Calculated properties

BeZnSn2As4 [I-4]
functional: r²SCAN
S_vib(50 K): 31.2 J/(mol K)
S_vib(100 K): 90.4 J/(mol K)
S_vib(200 K): 189.6 J/(mol K)
S_vib(298 K): 259.2 J/(mol K)
S_vib(600 K): 391.2 J/(mol K)
S_vib(1000 K): 492.0 J/(mol K)

tetragonal Sr2AlWO6 [I4/mmm]
functional: r²SCAN+U
S_vib(50 K): 13 J/(mol K)
S_vib(100 K): 53 J/(mol K)
S_vib(200 K): 137 J/(mol K)
S_vib(298 K): 208 J/(mol K)
S_vib(600 K): 359 J/(mol K)
S_vib(1000 K): 481 J/(mol K)

orthorhombic In2IrO6 [Pnnm]
functional: r²SCAN
S_vib(50 K): 16.2 J/(mol K)
S_vib(100 K): 51.3 J/(mol K)
S_vib(200 K): 124.2 J/(mol K)
S_vib(298 K): 185.4 J/(mol K)
S_vib(600 K): 320.4 J/(mol K)
S_vib(1000 K): 429.3 J/(mol K)

triclinic MgV2O2F6 [P1]
functional: r²SCAN+U
S_vib(50 K): 16 J/(mol K)
S_vib(100 K): 57 J/(mol K)
S_vib(200 K): 148 J/(mol K)
S_vib(298 K): 227 J/(mol K)
S_vib(600 K): 393 J/(mol K)
S_vib(1000 K): 527 J/(mol K)

triclinic MnTaO4 [P-1]
functional: r²SCAN+U
S_vib(50 K): 6.0 J/(mol K)
S_vib(100 K): 23.4 J/(mol K)
S_vib(200 K): 66.6 J/(mol K)
S_vib(298 K): 106.2 J/(mol K)
S_vib(600 K): 195.0 J/(mol K)
S_vib(1000 K): 267.0 J/(mol K)

B2 AuZn [Pm-3m]
functional: r²SCAN
S_vib(50 K): 22.0 J/(mol K)
S_vib(100 K): 46.4 J/(mol K)
S_vib(200 K): 77.6 J/(mol K)
S_vib(298 K): 96.8 J/(mol K)
S_vib(600 K): 131.2 J/(mol K)
S_vib(1000 K): 156.6 J/(mol K)

rhombohedral KBO2 [R-3c]
functional: r²SCAN
S_vib(50 K): 7.6 J/(mol K)
S_vib(100 K): 26.4 J/(mol K)
S_vib(200 K): 58.0 J/(mol K)
S_vib(298 K): 81.6 J/(mol K)
S_vib(600 K): 134.4 J/(mol K)
S_vib(1000 K): 179.6 J/(mol K)
experimental value: standard entropy 79.98 J/(mol K) (298 K)

triclinic Hg2Mo2O7 [P-1]
functional: r²SCAN
S_vib(50 K): 43 J/(mol K)
S_vib(100 K): 102 J/(mol K)
S_vib(200 K): 202 J/(mol K)
S_vib(298 K): 280 J/(mol K)
S_vib(600 K): 444 J/(mol K)
S_vib(1000 K): 578 J/(mol K)